First-principles data

1. rock-salt CaS (Fm-3m), +2% uniaxial strain along [001], other dimensions held: r²SCAN+rVV10 (remark: doubtful) effective mass of electrons 0.42 m_e
2. yttrium(III) fluoride (P6₃/m): DFT-HSE06 total magnetic moment per atom 0.0 μB per atom
3. AlB4N4P (R3m), Si substituting for B (site 4 of 4), 1 in 16: PET-OMAD-S (machine-learned potential) substitutional energy 3.4 eV
4. cubic cadmium monosulfide (F4̄3m): PET-OMAD-S (machine-learned potential) Hill-averaged shear modulus GH 16.51 GPa, polycrystalline Young's modulus (Hill) 45.37 GPa, relative energy vs. the wurtzite polymorph 1.22 meV per atom, isotropic Poisson ratio (VRH) 0.374, longitudinal wave velocity of the polycrystalline aggregate 4.114 km/s, speed of sound (shear waves, polycrystal) 1.845 km/s [expt.: CdS (P63mc): Young's modulus 45 GPa, longitudinal speed of sound 4.5 km/s (single crystal, 300 K, piezoelectrically active mode); CdS (hexagonal, P63mc): shear modulus 15 GPa (polycrystal, 293 K), Poisson's ratio 0.38 (293 K, polycrystal average from single-crystal data); CdS (hexagonal, point group 6mm, P63mc): transverse speed of sound 1800 m/s (single crystal, shear mode)]
5. NbCuRhAl (P4mm): PET-OMat-S (machine-learned potential) K0 167 GPa
6. Ac2SnTe4Se3 (Cmcm): r²SCAN+rVV10, for the best-conducting or the mean polarisation (remark: above a zero of ε1 at 3.42 eV that is too damped to count) lowest plasmon energy (best-conducting or mean polarization) 13.85 eV
7. cristobalite-type boron arsenate: r²SCAN+rVV10 calculated min. direct gap 5.774 eV
8. rock-salt lead monoselenide (Fm3̄m), -0.8% equibiaxial strain in (001): PET-MAD-S 1.6 (machine-learned potential) strain-induced change in total energy 1.431 meV per atom, half-trace of the in-plane stress tensor (compression negative) -1.013 GPa
9. hexaboron monoxide (R3̄m), -2% equibiaxial strain in (0001): HSE06@PBE calculated min. direct gap 2.922 eV
10. GaAs, doped with 10^19.12 cm⁻³ Be, grown at 900 °C with anion share 0.38: VASP (PBEsol with hybrid band edges) log₁₀ of the free-hole density nh in cm⁻³ 19.12, log₁₀ of the concentration of compensating charges in cm⁻³ 15.25, log₁₀ of the solubility C_sol in cm⁻³ 20.02, chemical-potential supersaturation -0.419 eV
11. ScNi₂Zn (Fm3̄m): DFT-r2SCAN total magnetic moment per atom 0.0 μB per atom
12. LiLu₄AlSe₈ (F4̄3m), -2.4% equibiaxial strain in (110): DFT-PBEsol mh* (harmonic average over directions) 0.361 m_e, strain-induced change in total energy 7.731 meV per atom, half-trace of the in-plane stress tensor (compression negative) -1.997 GPa
13. NbP₃O₁₀ (P1̄): DFT-r2SCAN (remark: without LO-TO splitting) maximum zone-center phonon frequency (no LO-TO splitting) 1365 1/cm
14. TlSnBrF₂ (Ima2): r²SCAN+rVV10 total magnetic moment per atom 0.0 μB per atom
15. FeRhIr₄ (C2/m): DFT-r2SCAN total magnetic moment per atom 0.0 μB per atom
16. Tl₂IBr (Fm3̄m): r²SCAN+rVV10 total magnetic moment per atom 0.0 μB per atom